Calculations on N at the O position in monoclinic BaHfO8P2 [C2/m] (8j, frac. coords. 0.03 0.26 0.31) with r²SCAN with HSE06 band edges yield a unpaired electrons (charge +1) of 2, a unpaired electrons (charge 0) of 1 and a unpaired electrons (charge -1) of 0.00.
Calculations on monoclinic AgBi2F8 [C2/m] (P = 15 GPa) with DFT (PBEsol) yield a density of states within about 0.4 eV of the Fermi level of 0.551 states/eV per atom.